formula, space group, method, result
YHfSb, P4/nmm, PET-MAD-S 1.6 (machine-learned potential), cell volume V (6 atoms) 150.6 Å³
Tl2Bi2SnO6, P-3, r²SCAN+rVV10, cell volume V (11 atoms) 208.7 Å³; volume per atom 18.97 Å³
fcc palladium, -, DFT-PBE, cell volume V 61.16 Å³; number of atoms in the cell 4; volume per atom 15.29 Å³
WMoSiN, Pmm2, DFT (r2SCAN), cell volume V (Z = 1) 51.08 Å³
potassium aluminate, Fd-3m, PET-OMAD-S (machine-learned potential), cell volume V (32 atoms) 515.3 Å³; volume per atom 16.10 Å³
Sr7GeNb16O32, Cm, r²SCANh, cell volume V (112 atoms) 1484 Å³
CoFe, Pm-3m, MACE-MPA-0 (machine-learned potential), cell volume V (2 atoms) 23.31 Å³; volume per atom 11.66 Å³
monoclinic niobium ditelluride, C2/m, r²SCAN+rVV10, cell volume V 490.1 Å³; number of formula units Z 6